r²SCAN gives the lutetium aluminum oxide LuAlO<sub>3</sub> (P2<sub>1</sub>/m) a volume of the unit cell (10 atoms) of 128.9 Å³.
r²SCAN+D3(BJ) gives the barium bismuth oxide Ba<sub>3</sub>Bi<sub>2</sub>O<sub>8</sub> (R-3m) a volume of the unit cell (hexagonal axes) of 714.7 Å³ and a number of formula units Z of 3.
BEEF-vdW gives C<sub>2</sub>H<sub>12</sub>F<sub>6</sub>N<sub>2</sub>Si (C2/c) a volume of the unit cell (92 atoms) of 907.8 Å³.
PBEsol predicts that Ta2ScLaO8 (P2) has a volume of the unit cell of 151.7 Å³, a number of atoms in the cell of 12 and a volume per atom of 12.64 Å³.
HSE06 predicts that the aluminum indium telluride AlInTe<sub>2</sub> (P4/mmm) has a volume of the unit cell of 109.5 Å³ and a number of formula units Z of 1.
r²SCAN predicts that the hafnium aluminum gallium phosphide Hf<sub>6</sub>AlGaP (P-6) has a volume of the unit cell (Z = 1) of 173.5 Å³.
PBEsol gives the sodium titanium cobalt oxide Na<sub>3</sub>Ti<sub>2</sub>CoO<sub>6</sub> (C2/m) a volume of the unit cell (24 atoms) of 249.4 Å³.
MACE-MPA-0 (machine-learned potential) gives Mg3Zn2O5 (C2/m) a volume of the unit cell of 197.2 Å³ and a number of atoms in the cell of 20.
PET-OMAD-S+D3(BJ) (machine-learned potential) predicts that the indium gallium aluminum nitride InGaAlN<sub>3</sub> (P2<sub>1</sub>) has a volume of the unit cell (12 atoms) of 144.3 Å³ and a volume per atom of 12.03 Å³.
r²SCAN predicts that the calcium zinc fluoride CaZn<sub>2</sub>F<sub>6</sub> (C2/m) has a volume of the unit cell of 243.7 Å³ and a number of formula units Z of 2.
PBE predicts that the yttrium scandium indium nitride YSc<sub>2</sub>InN<sub>4</sub> (P2/m) has a volume of the unit cell of 101.8 Å³ and a number of atoms in the cell of 8.
PET-OMat-S (machine-learned potential) predicts that Ca2Cd2AlAs (P-6) has a volume of the unit cell (18 atoms) of 437.7 Å³ and a volume per atom of 24.32 Å³.
PBEsol gives CaAlBSnO<sub>6</sub> (R3) a volume of the unit cell (hexagonal axes, 30 atoms) of 354.3 Å³ and a volume per atom of 11.81 Å³.
HISS gives MgLu<sub>2</sub>Zn intermetallic (Fm-3m) a volume of the unit cell of 378.1 Å³, a number of formula units Z of 4 and a volume per atom of 23.63 Å³.
PET-OMat-S (machine-learned potential) predicts that the tantalum tungsten oxide Ta<sub>2</sub>WO<sub>8</sub> (Cm) has a volume of the unit cell (22 atoms) of 318.1 Å³.
PBE predicts that GeSb<sub>7</sub> (R3m) has a volume of the unit cell (hexagonal axes) of 738.5 Å³ and a number of formula units Z of 3.